First-principles data

compound & symmetry & method & unit-cell volume (Z = 4) [Å³] \\
\hline
MgAlGaO₄ & Imma & SevenNet-l3i5 (machine-learned potential) & 287.6 \\